{"formula": "Rh2FeSi", "sg": "Cmcm, no. 63", "xc": "r2SCAN", "mean interband ε2 from 800 to 2500 nm": 28}
{"formula": "BaCa4Te5", "sg": "C2/m, no. 12", "xc": "HSE06 with spin–orbit coupling", "undoped conductivity over relaxation time (900 K) [×10¹⁸ per Ω m s]": 4.4e-05}
{"formula": "LuV2O6", "sg": "P-1", "xc": "HSE06", "electronic permittivity": 4.87, "refractive index": 2.21, "birefringence": 0.217, "reflectance below the gap": 0.142, "electronic polarisability [Å³ per formula unit]": 14.1}
{"formula": "Ca2InBi4", "sg": "I4/mmm, no. 139", "xc": "r2SCAN+rVV10", "shear modulus [GPa]": 15.9, "Young's modulus [GPa]": 42.6, "Poisson ratio": 0.33, "density [g/cm³]": 7.74, "hydrostatic bulk modulus [GPa]": 42.2, "universal anisotropy index": 0.79}
{"formula": "Y5ScSb6", "sg": "C2/m, no. 12", "case": "biaxially strained by +1.5% in the (001) plane, cell otherwise fixed", "xc": "PBEsol", "density of states within about 0.4 eV of the Fermi level [states/eV per atom]": 0.177, "energy relative to the unstrained cell [meV/atom]": 5.434, "mean in-plane stress, positive in tension [GPa]": 2.062}
{"formula": "Ta3V7Si6", "sg": "P-62m, no. 189", "xc": "r2SCAN", "states at the Fermi level per eV per atom of its element (Ta 5d)": 0.48, "states at the Fermi level per eV per atom of its element (V 3d)": 0.89, "states at the Fermi level per eV per atom of its element (Si 3p)": 0.063}
{"formula": "TiAg2Sb", "sg": "P4/mmm", "xc": "PET-OMAD-S (machine-learned potential)", "volume [Å³ per atom]": 18.0}
{"formula": "Sc16HfCo24Ir7", "sg": "C2/m", "xc": "r2SCAN", "net moment [μB per atom]": 0.00}
{"formula": "Bi2Au5F21", "sg": "P-1, no. 2", "xc": "HSE06", "calculated band gap [eV]": 3.59}
{"formula": "Ta2NbO7F", "sg": "Cmmm, no. 65", "xc": "r2SCAN", "remark": "has imaginary modes", "electronic permittivity": 5.41, "refractive index": 2.33, "birefringence": 0.468, "reflectance below the gap": 0.159, "electronic polarisability [Å³ per formula unit]": 18.8, "highest polar longitudinal frequency [cm-1]": 962}
{"formula": "film of BaAgP(10-10) on ScNiSb(100), coincidence cell 3", "xc": "r2SCAN+rVV10 with HSE06 band edges", "valence offset (film less substrate) [eV]": 0.0809, "conduction offset (film less substrate) [eV]": 0.456}
{"formula": "Ba5Ag4In", "sg": "P4/mmm, no. 123", "xc": "r2SCAN", "states at the Fermi level [per eV per atom]": 0.86}
{"formula": "Cd4Te3Se", "sg": "R3m, no. 160", "case": "H at an interstitial site (H(i))", "xc": "HSE06", "transition level above valence band (+1/0) [eV]": 1.18, "transition level below conduction band (+1/0) [eV]": 0.01, "transition level above valence band (0/-1) [eV]": 1.19, "transition level below conduction band (0/-1) [eV]": 0.00}
{"formula": "Y2Pd2Sn", "sg": "Immm, no. 71", "xc": "r2SCAN", "remark": "metallic, and in good metals electrons carry most of the heat", "bulk over shear modulus": 3.27, "longitudinal sound speed [km/s]": 4.26, "transverse sound speed [km/s]": 1.98, "mean sound speed [km/s]": 2.23, "Debye temperature [K]": 237, "minimum lattice thermal conductivity [W/(m K)]": 0.58}
{"formula": "MnTi3N4", "sg": "Pm-3m, no. 221", "xc": "r2SCAN", "calculated band gap [eV]": 0.00}
{"formula": "Gd2Cu2O2TeSe", "sg": "P4mm, no. 99", "xc": "r2SCAN shifted to the HSE06 gap", "refractive index at long wavelengths": 2.75, "electronic permittivity": 7.56, "refractive index at 589 nm": 3.06, "birefringence at long wavelengths": 0.059, "birefringence at 589 nm": 0.144, "onset of direct absorption at 1 per μm [eV]": 2.24}
{"formula": "Ca2MgBiSb", "sg": "Cmc21, no. 36", "xc": "r2SCAN and r2SCAN+rVV10", "largest Pockels coefficient [pm/V]": 3.11, "largest n3r [pm/V]": 104, "largest n3r over the permittivity along the field [pm/V]": 4.47}
{"formula": "LuAuSi", "sg": "P63mc, no. 186", "xc": "HSE06", "energy of formation [eV per atom]": -0.82}
{"formula": "Ir6Ge2Si", "sg": "P-6, no. 174", "xc": "HSEsol", "calculated band gap [eV]": 0.00}
{"formula": "MgV4O8F4", "sg": "P1", "xc": "r2SCAN+U", "gap slope with pressure [meV/GPa]": -11.0, "calculated gap slope with log volume [eV]": 0.55, "calculated least direct gap slope with log volume [eV]": 1.08, "log moment slope with log volume": 0.03, "hydrostatic bulk modulus [GPa]": 49.8}
{"formula": "Ti6SnBi", "sg": "Pm-3, no. 200", "xc": "r2SCAN", "states at the Fermi level [per eV per atom]": 0.97}
{"formula": "Ba3Sc2Bi4", "sg": "C2/m, no. 12", "case": "(100)-plane biaxial strain: +0.75%", "xc": "WC", "remark": "doubtful", "mean electron mass [electron masses]": 1.07}
{"formula": "V12PdSi3", "sg": "Pmmm, no. 47", "xc": "r2SCAN", "remark": "metallic, and in good metals electrons carry most of the heat", "bulk over shear modulus": 2.01, "longitudinal sound speed [km/s]": 7.19, "transverse sound speed [km/s]": 3.93, "mean sound speed [km/s]": 4.38, "Debye temperature [K]": 555, "minimum lattice thermal conductivity [W/(m K)]": 1.5}
{"formula": "CsGa2PaBr8", "sg": "P-1, no. 2", "xc": "r2SCAN+rVV10", "electrons per atom (filled shells, Cs 5p)": 6.0, "band centre from the valence band top (filled shells, Cs 5p) [eV]": -7.84, "electrons per atom (filled shells, Ga 4s)": 1.9, "band centre from the valence band top (filled shells, Ga 4s) [eV]": -3.04, "electrons per atom (filled shells, Ga 4p)": 1.0, "electrons per atom (filled shells, Pa 6d)": 2.6}